compound & symmetry & system & method & remark & calculated band gap E_g [eV] & experiment \\
\hline
HgH4Se & P-1 & - & HSE06 & - & 0.0 & - \\
CdSb2 & Pna21 & - & HSE06 & - & 1.2 & - \\
SbTeCl & P63mc & - & HSE06 & - & 1.5 & - \\
ZnO & R3m & - & HSE06 & - & 2.5 & ZnO (wurtzite, P63mc): band gap 3.44 eV (low temperature) \\
AlCuAg2O4 & P2/m & - & HSE06 & - & 1.4 & - \\
Mo2Sc5C7 & Cmmm & - & r²SCAN & - & 0.0 & - \\
Ga4GeSb2Te & Fmm2 & Fmm2 order & HLE17 & doubtful: the gap is so narrow that the bands may be crossed or inverted & 0.0 & - \\
HgBeS2 & I-42d & - & GW (G₀W₀@r²SCAN) & - & 2.8 & - \\
SnMnZnSe4 & Imma & - & HSE06 & - & 0.0 & - \\
K2PrIO6 & Fm-3m & - & HSE06 & 4f levels left out & 4.2 & - \\
NbTaK2O6 & Cm & +1% uniaxial strain along [001] & PBEsol & - & 2.0 & unstrained KTa0.5Nb0.5O3 (alloy): band gap 3.6 eV \\
GaCa3O & Pm-3m & -0.8% biaxial strain in the (001) plane & PBEsol & - & 0.0 & - \\
Sc2O2Se & P63/mmc & - & HSE06 & - & 2.2 & - \\
NiI2O6 & P21 & - & HSE06 & - & 4.4 & - \\
Sn2Fe2Ho2C & C2/m & no spin & r²SCAN & 4f levels left out & 0.0 & - \\
In5Ga2P7 & I-4m2 & - & r²SCAN & - & 1.2 & - \\
Be2Ce3Si4 & C2/m & - & HSE06 & - & 0.0 & - \\
Cs2US2Cl4 & C2/m & - & HSE06 & - & 2.8 & - \\
Pb4SnSeTe4 & C2/m & +2% uniaxial strain along [001], other dimensions held & HSE06 & - & 0.7 & - \\
GaInSc2N4 & Amm2 & -3.6% uniaxial strain along [100], other dimensions held & r²SCAN & - & 1.8 & - \\
GaIn2La3 & P-3m1 & - & HSE06 & - & 0.0 & - \\
Cd2Si2AsP3 & C2 & - & HSE06 & - & 1.9 & - \\
InScN & R-3m & - & r²SCAN & - & 0.0 & - \\
TiIrPt2 & P4/mmm & - & r²SCAN & - & 0.0 & - \\
CoNa9Si6O18 & R-3 & - & HSE06 & - & 4.8 & - \\
ZrSn2S5Se & P3m1 & on the lattice of TiSn2S5Se & r²SCAN & - & 0.6 & - \\
VMg3I8 & R-3m & - & HSE06 & - & 3.8 & - \\
Sn2CoZr4Hf2 & Amm2 & - & WC & - & 0.0 & - \\
A15 Cr3Si & - & +2% biaxial strain in the (001) plane & WC & - & 0.0 & unstrained Cr3Si (A15, Pm-3n): band gap 0 eV (metallic, no gap) \\
FrRhF6 & R-3 & - & HSE06 & - & 2.0 & - \\
FeWSi & Pnma & - & r²SCAN & - & 0.0 & - \\
ZnSb2Te4 & P-3m1 & - & HSEsol & - & 0.6 & - \\